Simulation summary

TiMn6Sn6 (P6/mmm) by r²SCAN -> ΔH<sub>f</sub> -0.1 eV/atom
HfPtNiCu (Pmmm) by mBEEF -> ΔH<sub>f</sub> -0.6 eV/atom
B<sub>6</sub>P (R-3m) by rVV10 -> ΔH<sub>f</sub> -0.3 eV/atom; vs expt.: formation enthalpy -129.7 kJ/mol (298 K, from white phosphorus; uncertainty up to 25 kcal/mol; assumed Debye temperature used, vapour equilibrium)
Li<sub>2</sub>ZnSnO<sub>4</sub> (Pc) by r²SCAN -> ΔH<sub>f</sub> -1.9 eV/atom